DFT (r2SCAN) gives Ti<sub>3</sub>Cu<sub>16</sub>O in P-3 a net magnetic moment of 0.00 μB per formula unit.
r²SCAN+rVV10 gives CsAcRh<sub>4</sub>As<sub>4</sub> in P4/mmm a total magnetic moment of 0.00 μB/formula unit.
r²SCAN+rVV10 gives Mn3RuGaSb5 in P21/c (remark: the magnetic order is undecided) a total magnetic moment per formula unit of 11.11 μB.
DFT (r2SCAN) gives LiNiH<sub>2</sub> in R-3m (remark: the magnetic order is undecided) a net magnetic moment of 0.1 μB per formula unit.
r²SCAN+rVV10 gives Mg<sub>8</sub>MoSn<sub>7</sub>Sb<sub>15</sub>Te in P1 a net moment per formula unit of 0.00 μB.
r²SCAN+rVV10 gives RhO(OH) in R3m a magnetic moment of 0.00 μB per formula unit.
PBE0 predicts that Ba<sub>7</sub>Ca<sub>8</sub>Zn(O<sub>2</sub>)<sub>16</sub> in P1 has a net moment per formula unit of 0.00 μB.
hybrid DFT (HSE06) predicts that SrLa<sub>2</sub>Y<sub>2</sub>O<sub>7</sub> in Cmcm has a magnetic moment of 0.00 μB per formula unit.
r²SCAN+U+rVV10 predicts that Na<sub>2</sub>MoCl<sub>4</sub> in P4/mcc has a total spin moment per formula unit of 0.00 μB.
DFT (LDA) predicts that FeNi<sub>2</sub>O<sub>4</sub> in Fd-3m (remark: doubtful) has a net moment of 1.33 μB/formula unit.
hybrid DFT (HSE06) predicts that Sr<sub>2</sub>MgGe<sub>2</sub>O<sub>7</sub> melilite has a magnetic moment of 0.00 μB per formula unit.
r²SCAN+rVV10 predicts that Ag<sub>2</sub>AuSbS<sub>3</sub> in Cc has a magnetic moment of 0.00 μB/formula unit.
DFT (r2SCAN) gives Mn<sub>7</sub>Ni<sub>8</sub>Al<sub>5</sub> in I4/mmm a net magnetic moment of 16.82 μB/formula unit.
DFT (r2SCAN) gives Ba<sub>2</sub>CuIrO<sub>6</sub> in I4/mmm a total spin moment of 0.00 μB/formula unit.
DFT (r2SCAN) predicts that LuAsO4 in I41/amd has a total spin moment of 0.00 μB/formula unit.
DFT-PBEsol gives FeAuNi in I4mm (remark: another spin order may be lower) a net moment of 3.37 μB per formula unit.
DFT-PBEsol gives TiTaO<sub>4</sub> in P2/c a magnetic moment of 0.98 μB per formula unit.
DFT (r2SCAN) gives BaSr3Zn4Sn19 in R3m a magnetic moment of 0.00 μB per formula unit.
DFT (r2SCAN) gives chalcopyrite BeGeP<sub>2</sub> a net moment of 0.00 μB/formula unit.
r²SCAN+rVV10 predicts that Tl<sub>2</sub>LaI<sub>5</sub> in P2<sub>1</sub>/m has a total magnetic moment per formula unit of 0.00 μB.
LDA (VWN) gives Mn3Ge in Pm-3m (remark: other calculations of this phase find no net moment) a magnetic moment of 5.06 μB per formula unit.
DFT-PBE predicts that CuS in Pa-3 has a total spin moment of 0.00 μB/formula unit.
r²SCAN+rVV10 gives cubic Na<sub>3</sub>SbSe<sub>4</sub> a total spin moment of 0.00 μB/formula unit.
WC gives LuCo<sub>2</sub>As<sub>2</sub> in I4/mmm (remark: another spin order may be lower) a magnetic moment of 1.36 μB per formula unit.
DFT (r2SCAN) predicts that CsNa<sub>6</sub>Hg<sub>4</sub> in P4/mmm has a total magnetic moment of 0.00 μB/formula unit.
hybrid DFT (HSE06) gives BiGaTeO<sub>6</sub> in P-31c a total magnetic moment per formula unit of 0.00 μB.
r²SCAN+rVV10 gives Sr<sub>2</sub>BiScO<sub>6</sub> in P2<sub>1</sub>/c a magnetic moment per formula unit of 0.00 μB.
TM gives FePb2 in I4/mcm a total spin moment per formula unit of 2.31 μB.
r²SCAN+rVV10 gives In<sub>2</sub>RuMoSe<sub>6</sub> in R-3m (remark: the magnetic order is undecided) a magnetic moment of 2.02 μB per formula unit.
DFT (r2SCAN) predicts that Rb<sub>3</sub>ReBr<sub>2</sub>F<sub>6</sub> in C2/m has a net moment of 2.00 μB/formula unit.
DFT-PBE predicts that TbB<sub>4</sub> in P4/mbm (remark: 4f moments left out) has a net magnetic moment per formula unit of 0.00 μB.
DFT (r2SCAN) predicts that Mn<sub>2</sub>FeAl in Imm2 has a total spin moment of 0.00 μB/formula unit.